compound	symmetry	case	theory	result	measured
SrRh4As3	P4/mmm	-	r2SCAN	ΔE_hull 0.0 meV atom⁻¹; cohesive energy (E_coh) 4.78 eV/atom; DOS(E_F) 0.36 per eV per atom; Sommerfeld parameter γ from the bare DOS at E_F 6.80 mJ/(mol K²); D_calc 8.28 g/cc	-
TiSe	P-6m2	-	PBEsol+DMFT	electronic specific heat coefficient 1.064 mJ/(mol K²)	-
orthorhombic Mg4Co	Ibam	-	PBEsol+DMFT	electronic specific heat coefficient 28.335 mJ/(mol K²)	-
trigonal BaEuAu2As2	P-3m1	-	r2SCAN+rVV10	ΔE_hull 0.0 meV atom⁻¹; cohesive energy (E_coh) 4.13 eV/atom; DOS(E_F) 0.09 per eV per atom; Sommerfeld parameter γ from the bare DOS at E_F 1.32 mJ/(mol K²); D_calc 9.22 g/cc; SOC-corrected formation energy -1.076 eV/atom	-
orthorhombic WCoNiSi3	Pmm2	-	PBEsol+DMFT	electronic specific heat coefficient 13.074 mJ/(mol K²)	-
BiSb3Te6	Cm	-	r2SCAN+rVV10	vibrational contribution to the entropy at 50 K 105 J/(mol K); vibrational contribution to the entropy at 100 K 236 J/(mol K); vibrational contribution to the entropy at 200 K 396 J/(mol K); vibrational contribution to the entropy at 298 K 493 J/(mol K); vibrational contribution to the entropy at 600 K 666 J/(mol K); vibrational contribution to the entropy at 1000 K 793 J/(mol K)	-
hexagonal VPdS2	P-6m2	(11-20) face, 4.6 Å film	PBEsol+DMFT	electronic specific heat coefficient 12.276 mJ/(mol K²)	-
Ni	Fm-3m	-	r2SCAN	ΔE_hull 0.0 meV atom⁻¹; cohesive energy (E_coh) 4.65 eV/atom; DOS(E_F) 1.18 per eV per atom; Sommerfeld parameter γ from the bare DOS at E_F 2.78 mJ/(mol K²); D_calc 9.27 g/cc	cohesive energy = 102.8 kcal/mol (fcc, heat of sublimation), Sommerfeld coefficient = 7.04 mJ/(mol K²), density = 8.91 g/cm³ (300 K, bulk)
hexagonal WNi7	P-6m2	+1.5% uniaxial strain along [1-100]	PBEsol+DMFT	electronic specific heat coefficient 21.872 mJ/(mol K²)	-
monoclinic Pd2Au3Bi4	C2/m	-	r2SCAN	ΔE_hull 90 meV atom⁻¹; cohesive energy (E_coh) 3.14 eV/atom; DOS(E_F) 0.38 per eV per atom; Sommerfeld parameter γ from the bare DOS at E_F 8.10 mJ/(mol K²); D_calc 13.04 g/cc; SOC-corrected formation energy -0.019 eV/atom	-
cubic Tb6Mn23	Fm-3m	-	r2SCAN	ΔE_hull 0.0 meV atom⁻¹; DOS(E_F) 0.44 per eV per atom; Sommerfeld parameter γ from the bare DOS at E_F 30.5 mJ/(mol K²); D_calc 7.09 g/cc; total magnetization excluding 4f moments 34.90 μB per formula unit	-
orthorhombic V2MoGe6	C222	-	r2SCAN	ΔE_hull 88 meV atom⁻¹; cohesive energy (E_coh) 4.36 eV/atom; DOS(E_F) 0.28 per eV per atom; Sommerfeld parameter γ from the bare DOS at E_F 6.03 mJ/(mol K²); D_calc 7.94 g/cc	-